DFT-PBEsol run on triclinic Be2SnSiSb3As [No. 1] finished: volume of the conventional unit cell = 195.6 Å³, number of formula units Z = 1
PET-OMat-S (machine-learned potential) run on TiNi4Cu5 [P4/mmm] finished: volume of the conventional unit cell = 118.7 Å³, number of atoms in the cell = 10
DFT (r2SCAN) run on monoclinic LaBiO3 [No. 14] finished: volume of the conventional unit cell (Z = 4) = 345.0 Å³
DFT-PBE run on orthorhombic K2Mo2RuAs3 [No. 38] finished: volume of the conventional unit cell = 797.1 Å³, number of formula units Z = 4
DFT (r2SCAN) run on rock-salt LiCl [Fm-3m] finished: volume of the conventional unit cell = 133.6 Å³, number of atoms in the cell = 8
hybrid DFT (HSE06) run on orthorhombic Y2Co4AlGa3 [No. 38] finished: volume of the conventional unit cell = 318.9 Å³, number of formula units Z = 2
DFT (r2SCAN) run on rhombohedral CaZr2Zn9 [No. 166] finished: volume of the conventional unit cell (hexagonal axes) = 601.2 Å³, number of formula units Z = 3
DFT (r2SCAN) run on monoclinic Y6AsP2Se3 [No. 12] finished: volume of the conventional unit cell = 570.7 Å³, number of formula units Z = 2
HSEsol run on AgTeO3 [P21/m] finished: volume of the conventional unit cell (Z = 4) = 268.9 Å³
DFT (r2SCAN) run on triclinic NiSiP2 [No. 2] finished: volume of the conventional unit cell = 239.0 Å³, number of atoms in the cell = 16, volume per atom = 14.94 Å³
DFT-PBE run on ScCu3 [I4/mmm] finished: volume of the conventional unit cell (Z = 2) = 115.4 Å³
DFT (r2SCAN) run on hexagonal NaBeSb [No. 194] finished: volume of the conventional unit cell (Z = 2) = 139.0 Å³, volume per atom = 23.16 Å³